DFT results

According to DFT-PBE, BaSnO3 [P6_3/mmc] has a conventional cell volume of 171.3 Å³, a number of formula units Z of 2 and a volume per atom of 17.13 Å³. According to r²SCAN+rVV10, Tl2Ag2Se3S [C2] has a conventional cell volume of 441.8 Å³ and a number of formula units Z of 2.